With r2SCAN+rVV10, we obtain for Mg2ZnTe3 [Cc] an energy spacing of the two uppermost valence bands of 0.00 eV.
Calculations on TaCu3Te3S [R3m] with r2SCAN+rVV10 yield an energy spacing of the two uppermost valence bands of 0.17 eV.
Calculations on HgAg2Na2Cl6 [C2/m] with r2SCAN+rVV10 yield an energy spacing of the two uppermost valence bands of 0.00 eV.
With r2SCAN+rVV10, we obtain for C9H15NOS [P-1] an energy spacing of the two uppermost valence bands of 0.08 eV.
With r2SCAN+rVV10, we obtain for C10H13N5O4 [P2_1] an energy spacing of the two uppermost valence bands of 0.00 eV.
With r2SCAN+rVV10, we obtain for C8H8ClNO [Cc] an energy spacing of the two uppermost valence bands of 0.00 eV.
With DFT-r2SCAN, we obtain for calcium selenate (CaSeO4) [P2_1/c] an energy spacing of the two uppermost valence bands of 0.00 eV.
With DFT-r2SCAN, we obtain for Rb3AsO3 [P2_13] an energy spacing of the two uppermost valence bands of 0.00 eV.